First-principles data

Formula, Space group, Method, Result
BaSrRu2O6, "Amm2, #38", MACE-MPA-0 (machine-learned potential), conventional cell volume 263.8 Å³; number of formula units Z 2
triclinic Sn2P2O7, -, DFT (r2SCAN), conventional cell volume (44 atoms) 691.2 Å³